Computed values

crystal & space group & functional & mean atomic volume [Å³ per atom] \\
\hline
rhombohedral Sr$_4$Te$_3$ & No. 166 & MS1 & 42 \\
orthorhombic Pt$_2$Zn & No. 62 & r²SCAN & 15 \\
tetragonal Na$_2$AuH$_5$ & No. 107 & r²SCAN & 12 \\
tetragonal NbMoW$_2$ & No. 123 & r²SCAN & 16 \\
Zn3STe2 & Imm2 & LDA & 24 \\
cubic titanium phosphide (TiP) & No. 225 & MACE-MPA-0 (machine-learned potential) & 15 \\
hexagonal Zr$_4$InC$_3$ & No. 194 & r²SCAN & 16 \\
orthorhombic dihafnium sulfide (Hf$_2$S) & No. 58 & r²SCAN & 18 \\